Simulation summary

Q: What does GAM give for a neutral Au antisite on the Ag site in Mg₂Au₄AgZn (space group P4/mmm, tetragonal) (cell size N_atoms = 32)?
A: The density of states within about 0.4 eV of the Fermi level is 0.272 states/eV per atom.

Task: estimate the DFT-HSE06 result for Zr₂Mo₃Ir (space group R3̄m, rhombohedral).
Answer: lowest optical phonon at the zone centre (negative if imaginary) 116.1 cm⁻¹

Q: What does r²SCAN+rVV10 give for C₁₀H₆CoN₆NaO₈ (space group P1̄, triclinic)?
A: The shear modulus is 12.0 GPa, the Young's modulus is 31.0 GPa, the Poisson ratio is 0.30, the density is 2.12 g/cm³, the hydrostatic bulk modulus is 22.1 GPa and the universal anisotropy index is 4.6.

Q: What does r²SCAN+rVV10 give for KNaHfTe3 (space group C2/m)?
A: The nearest neighbours (Hf–Te) is 2.90 Å, the nearest neighbours (Na–Te) is 3.13 Å and the nearest neighbours (K–Te) is 3.37 Å.

Q: What does DFT-r2SCAN give for the B-Si pair (B(C)–Si(C)) in 4H-silicon carbide?
A: The transition level above valence band (+1/0) is 0.59 eV and the transition level above valence band (0/-1) is 1.05 eV.

Task: estimate the HSE06+SOC result for LaY₂N₃ (space group C2/m, monoclinic).
Answer: undoped Seebeck coefficient (600 K) -369 μV/K and undoped Seebeck coefficient (900 K) -263 μV/K

Q: What does DFT-r2SCAN give for amorphous Sn₀.₆₁Al₀.₂₃Ge₀.₁₆Ox (remark: a learned potential made the glass)?
A: The static dielectric constant is 13.898.

Q: What does r²SCAN+rVV10 give for aluminum monoselenide (AlSe) (space group P6₃/mmc, hexagonal) (absolute temperature 300 K)?
A: The median speed (heat carriers along the best direction) is 2.1 km/s and the median lifetime (heat carriers along the best direction) is 36 ps.

Q: What does DFT-r2SCAN give for V₄Rh₃Ir₂ (space group C2/m, monoclinic)?
A: The formation energy is -0.4 eV/atom.

Task: estimate the r²SCAN+SOC result for MnPd3Zn12 (space group P4/mmm).
Answer: spin magnetisation 0.18 T

Task: estimate the r²SCAN+U shifted to the HSE06 gap result for CsBaMoF₆ (space group Imma, orthorhombic).
Answer: refractive index at long wavelengths 1.54, electronic permittivity 2.36, refractive index at 589 nm 1.55, birefringence at long wavelengths 0.021, birefringence at 589 nm 0.021 and Abbe number 60

Task: estimate the r²SCAN+rVV10 result for thorium monoantimonide (ThSb) (space group Pm3̄m, cubic).
Answer: permittivity at 633 nm (ε1) 16 and permittivity at 633 nm (ε2) 17

Q: What does DFT-r2SCAN give for SrCa₂CuF₈ (space group P1̄, triclinic)?
A: The energy above hull is 57 meV/atom, the cohesive energy is 5.00 eV/atom and the density is 3.82 g/cm³.

Q: What does r²SCAN+rVV10 give for Sr₆AuAs₂N (space group P2₁/c, monoclinic)?
A: The mean Bader basin volume (Sr) is 22.3 Å³, the mean Bader basin volume (Au) is 48.5 Å³, the mean Bader basin volume (As) is 47.9 Å³ and the mean Bader basin volume (N) is 23.2 Å³.

Task: estimate the DFT-r2SCAN result for LaCoAsN (space group P4/nmm).
Answer: interband ε2 (3 eV) 10 and interband ε2 (5 eV) 7.4

Task: estimate the DFT-r2SCAN result for Y3HfN4 (space group Cmmm).
Answer: resistivity rise at 300 K 0.47 % per K, resistivity at 77 K 1.0 μΩ cm, resistivity of 8nm wire along best of three axes at 300 K 33 μΩ cm, current weighted mean free path at 300 K 13 nm, Drude lifetime at 300 K 13 fs and electronic thermal conductivity by Wiedemann Franz at 300 K 48 W/(m K)

Q: What does DFT-r2SCAN give for half-Heusler VCoSn (space group F4̄3m, cubic)?
A: The rms displacement along one axis at 0 K (V) is 0.041 Å, the rms displacement along one axis at 0 K (Co) is 0.038 Å and the rms displacement along one axis at 0 K (Sn) is 0.033 Å.

Q: What does WC give for SnGe₅ (space group P3m1, trigonal) (under 6 GPa)?
A: The density of states within about 0.2 eV of the Fermi level is 0.044 states/eV per atom.

Q: What does r²SCAN, against HSE06's band edges give for a W-for-vanadium substitution in gallium vanadate (GaVO₄) (space group I4̄, tetragonal)?
A: The defect's donor level, below the conduction-band bottom is 1.13 eV and the defect's deepest level, from the nearer band edge is 1.13 eV.

Task: estimate the r²SCAN+U result for Cd₂PuO₅ (space group Cmcm, orthorhombic).
Answer: sizes of spin moments (with spin-orbit coupling, Pu) 1.94 μB

Q: What does DFT-r2SCAN give for FeAsP (space group Pmn2₁, orthorhombic) (absolute temperature 600 K)?
A: The lattice thermal conductivity within one 100 nm grain (a) is 16 W/(m K), the lattice thermal conductivity within one 100 nm grain (b) is 9.2 W/(m K) and the lattice thermal conductivity within one 100 nm grain (c) is 12 W/(m K).

Q: What does r²SCAN+U give for Sr2Mn2SnO8 (space group C2/m)?
A: The nearest neighbours (Mn–O) is 1.87 Å, the nearest neighbours (Sn–O) is 2.06 Å and the nearest neighbours (Sr–O) is 2.40 Å.

Q: What does r²SCAN+U shifted to the HSE06 gap give for Sr₃LaFe₂O₈ (space group Amm2, orthorhombic)?
A: The refractive index at long wavelengths is 2.85, the electronic permittivity is 8.12, the birefringence at long wavelengths is 0.939, the birefringence at 589 nm is 1.506 and the onset of direct absorption at 1 per μm is 1.15 eV.

Q: What does DFT-r2SCAN give for Al₄C₂SSe (space group I4̄, tetragonal) (shear strain of +5.4% between the [100] and [001] directions) (remark: without LO-TO splitting)?
A: The highest zone-center phonon is 767 cm-1.

Q: What does r²SCAN+U give for BaGa₂UI₈ (space group P2/m, monoclinic)?
A: The largest spin moment within a sphere is 2.12 μB.

Q: What does HSE06+SOC give for the AlGaN (Al fraction 0.375)/InAlN (In fraction 0.25) interface, strained to GaN (0001)?
A: The calculated first layer's gap is 3.881 eV and the calculated second layer's gap is 3.569 eV.

Task: estimate the DFT-r2SCAN result for GdIrH₆ (space group R3̄m, rhombohedral).
Answer: sizes of spin moments (with spin-orbit coupling, Gd) 6.89 μB

Q: What does DFT-r2SCAN give for VCr3 (space group Immm)?
A: The interband ε2 (3 eV) is 27 and the interband ε2 (5 eV) is 11.

Task: estimate the DFT-r2SCAN result for Rb₂TiOs₃O₁₂ (space group C2, monoclinic).
Answer: hole mass (at 14° from a) 4.3 m_e, hole mass (along b) 5.1 m_e and hole mass (at 14° from the normal to the ab plane) 6.9 m_e

Q: What does r²SCAN with HSE06 band edges give for an O self-interstitial in spinel zinc rhodium oxide (remark: further charges may be stable)?
A: The transition level above valence band (0/-2) is 2.36 eV and the transition level below conduction band (0/-2) is 0.54 eV.

Task: estimate the r²SCAN+rVV10 result for HfTiS2Se2 (space group Cm) (remark: without LO-TO splitting).
Answer: highest zone-center phonon 330 cm-1

Q: What does r²SCAN+U give for Zn₂CrWO₆ (space group P2₁/c, monoclinic)?
A: The effective density of valence states at 300 K is 1.6e+20 per cm³, the distance to the next valence band of its spin is 0.00 eV and the distance to the valence top of the other spin is 1.91 eV.